Calculated properties

| Crystal | Symmetry | Functional | Result |
|---|---|---|---|
| PbSnSeTe | P3m1, trigonal | r²SCAN+rVV10 | unit cell volume 296.3 Å³; number of atoms in the cell 8; volume per atom 37.04 Å³ |
| MoCu₅ | P6̄2m, hexagonal | EAM (force field) | unit cell volume (6 atoms) 76.54 Å³ |